{"formula": "CaCd3", "sg": "Pm-3m", "case": "compare: structure", "xc": "BEEF-vdW against the same structure", "ΔE(BEEF-vdW) vs. the trial's reported lower-lying structure [meV per atom]": 15}